Computed values

[r²SCAN] ScCu4Ga (space group Cmmm): resistivity at 300 K = 14 μΩ cm
[r²SCAN] AlScGe (space group Cmcm, no. 63): resistivity at 300 K = 21 μΩ cm
[PBEsol + spin-orbit coupling] BaNiSn3 (space group I4mm): resistivity at 300 K = 20 μΩ cm
[GGA-PBEsol] Sn3CoMn2 (space group Cmmm, no. 65): resistivity at 300 K = 16 μΩ cm
[r²SCAN] CoRhSi4 (space group I41/amd): resistivity at 300 K = 24 μΩ cm